{"formula": "MgSb2F12", "sg": "P-1", "xc": "r2SCAN+rVV10", "volume of the unit cell (15 atoms) [Å³]": 190.3, "volume per atom [Å³]": 12.69}